When orthorhombic ZrNbW(011) surface in Imma is calculated with the study of adsorption in HSE06+D4 (starting from r²SCAN's structures), the HSE06+D4 adsorption energy of hydrogen is -1.35 eV.